DFT results

Task: estimate the LDA result for RbCd2Bi2 (#164).
Answer: density 7.26 g/cm³ and states at Fermi level 0.46 per eV per atom